First-principles data

At the GAM level, SrSnF6 [R-3] shows a volume of the unit cell (hexagonal axes) of 516.9 Å³ and a number of formula units Z of 3.
According to SevenNet-0 (machine-learned potential), CsAgCl2 [P4/nmm] has a volume of the unit cell (8 atoms) of 266.1 Å³.
According to PET-OMAD-S (machine-learned potential), Al3InTi4 [Cmmm, #65] has a volume of the unit cell of 262.9 Å³ and a number of formula units Z of 2.
At the PET-OMat-S (machine-learned potential) level, GeSc2Te4 [F222] shows a volume of the unit cell of 825.6 Å³ and a number of atoms in the cell of 28.
According to r²SCAN, PtZr4 [I4/m, #87] has a volume of the unit cell of 210.7 Å³ and a number of atoms in the cell of 10.
According to r²SCAN, antiperovskite NiMn3N [Pm-3m, #221] has a volume of the unit cell (Z = 1) of 58.40 Å³.
At the PET-OMat-S (machine-learned potential) level, VNb3C2 [P3m1, #156] shows a volume of the unit cell (Z = 1) of 80.87 Å³.
According to r2SCAN+rVV10, Pb2RbCsBr6 [Pm, #6] has a volume of the unit cell of 388.1 Å³, a number of atoms in the cell of 10 and a volume per atom of 38.81 Å³.
According to r²SCAN, WSiO4 [I41md, #109] has a volume of the unit cell (Z = 4) of 226.9 Å³.
According to GGA-PBE, Ru3Sn7 [Im-3m] has a volume of the unit cell of 850.0 Å³, a number of atoms in the cell of 40 and a volume per atom of 21.25 Å³.
According to r²SCAN, SnPt2Mg [I4/mmm, #139] has a volume of the unit cell of 134.5 Å³ and a number of formula units Z of 2.
At the HSE level, Zn3PtMg3Ge2 [P-62m, #189] shows a volume of the unit cell (9 atoms) of 157.7 Å³.
At the GGA-PBE level, MgRb2SiO4 [Pc, #7] shows a volume of the unit cell of 266.1 Å³ and a number of atoms in the cell of 16.
According to PET-OMAD-S (machine-learned potential), Mg4SSeTe2 [Aem2] has a volume of the unit cell of 909.5 Å³, a number of atoms in the cell of 32 and a volume per atom of 28.42 Å³.
At the r2SCAN+rVV10 level, Zr2AsTe2 [R-3m, #166] shows a volume of the unit cell (hexagonal axes) of 393.9 Å³ and a number of atoms in the cell of 15.
According to PET-OMAD-S (machine-learned potential), Pb2SiGe5 [Cm, #8] has a volume of the unit cell (16 atoms) of 424.0 Å³ and a volume per atom of 26.50 Å³.
According to optB88-vdW, Cd4Hg2Se4TeS [Cm] has a volume of the unit cell (24 atoms) of 740.2 Å³.
According to r2SCAN+rVV10, InSb3Se6 [P21/m, #11] has a volume of the unit cell of 551.2 Å³, a number of atoms in the cell of 20 and a volume per atom of 27.56 Å³.
According to r²SCAN, LaBN [Cmcm] has a volume of the unit cell (12 atoms) of 171.7 Å³.
At the r²SCAN level, Sn2Pt7Ba3 [R-3m, #166] shows a volume of the unit cell (hexagonal axes) of 786.6 Å³, a number of atoms in the cell of 36 and a volume per atom of 21.85 Å³.
According to r2SCAN+U, Sr3Fe2MoO9 [P-3c1] has a volume of the unit cell of 367.8 Å³ and a number of formula units Z of 2.
According to optB86b-vdW, Pb2Cu2ScCa [P-3m1, #164] has a volume of the unit cell of 131.7 Å³ and a number of formula units Z of 1.
According to r²SCAN, YNi4Au8 [I4/mmm] has a volume of the unit cell (Z = 2) of 421.5 Å³.
At the r²SCAN level, K2CaH4 [I4/mmm] shows a volume of the unit cell of 273.9 Å³ and a number of formula units Z of 2.